Computed values

[mBEEF] BiSeO (I4/mmm): volume = 20.8 Å³ per atom